Within GGA-PBEsol, Ga<sub>5</sub>InN<sub>6</sub> (space group R3) is found to have a cell volume (hexagonal axes) of 431.4 Å³ and a number of formula units Z of 3.

PtAl4Ge5 (space group Cmmm) was studied in r²SCAN, where its cell volume equals 834.0 Å³ and its number of formula units Z equals 4.

Within r2SCANh, NaSbO<sub>2</sub> (space group C2/c) is found to have a cell volume (Z = 4) of 246.7 Å³ and a volume per atom of 15.42 Å³.

NiGa2Te4 (space group P-42m) was studied in GGA-PBE, where its cell volume (Z = 1) equals 207.0 Å³.

Sc<sub>2</sub>O<sub>2</sub>S (space group I4/mmm) was studied in r²SCAN, where its cell volume equals 141.1 Å³, its number of formula units Z equals 2 and its volume per atom equals 14.11 Å³.

Within GGA-PBEsol, Pb4TeS3 (space group Pm-3m) is found to have a cell volume (8 atoms) of 221.6 Å³.

Cs<sub>2</sub>CO<sub>3</sub> (space group P2<sub>1</sub>/c) was studied in r²SCAN, where its cell volume equals 509.5 Å³, its number of formula units Z equals 4 and its volume per atom equals 21.23 Å³.

Within SevenNet-0 (machine-learned potential), Ba<sub>2</sub>SrSb<sub>2</sub> (space group P-3m1) is found to have a cell volume of 220.0 Å³ and a number of atoms in the cell of 5.

chalcopyrite MgSiP<sub>2</sub> was studied in rev-vdW-DF2, where its cell volume (Z = 4) equals 335.8 Å³.

Within r²SCAN, MnSeO<sub>3</sub> (space group Pnma) (remark: not the ground state) is found to have a cell volume (20 atoms) of 246.1 Å³.

Within r2SCAN+rVV10, InSnI<sub>3</sub> (space group R-3) is found to have a cell volume (hexagonal axes) of 1294 Å³, a number of formula units Z of 6 and a volume per atom of 43.14 Å³.

Within r²SCAN, alpha-SnSe (space group Pnma) is found to have a cell volume of 224.4 Å³ and a number of atoms in the cell of 8.